When calcium metagermanate (R-3, #148) is calculated with DFT-r2SCAN, the volume of the unit cell (hexagonal axes) is 347.4 Å³, the number of formula units Z is 6 and the volume per atom is 11.58 Å³. We ran DFT-r2SCAN on YSc2Al3N6 (P3m1) and found that its volume of the unit cell (Z = 1) is 124.3 Å³ and its volume per atom is 10.35 Å³.